crystal  space group  theory  result
cubic Cs₂RbAs  Fm3̄m  AM05  unit-cell volume 676.3 Å³; number of formula units Z 4
monoclinic SeO₃  P2₁/c  optPBE-vdW  unit-cell volume (Z = 4) 246.3 Å³